According to PBEsol's harmonic phonons, and in part a learned potential's expansion of a structure that it relaxed and DFT didn't, TlMgF₃ fluoroperovskite has a zero-point shift of the gap of -474 meV, a shift of the gap at 300 K from the static crystal's of -682 meV and a change of the gap with temperature near 300 K of -1.185 meV/K.